At the r2SCAN+rVV10 level, the cesium magnesium antimonide CsMgSb (P4/nmm) shows an energy above the convex hull of 0.0 meV/atom, an atomization energy per atom of 2.55 eV/atom, a D_calc of 4.33 g/cm³ and a DFT+SOC formation energy of -0.758 eV/atom.
At the DFT (r2SCAN) level, YScSi4CN6 (P63mc) shows an energy above the convex hull of 36 meV/atom, an atomization energy per atom of 6.23 eV/atom and a D_calc of 3.89 g/cm³.
At the r2SCAN+U+rVV10 level, the cadmium cobalt chloride CdCoCl4 (C2/m) shows an energy above the convex hull of 16 meV/atom and a D_calc of 3.80 g/cm³.
At the r2SCAN+rVV10 level, TlHCl2 (I4/mcm) shows an energy above the convex hull of 0.0 meV/atom, an atomization energy per atom of 2.76 eV/atom, a D_calc of 4.85 g/cm³ and a DFT+SOC formation energy of -0.884 eV/atom.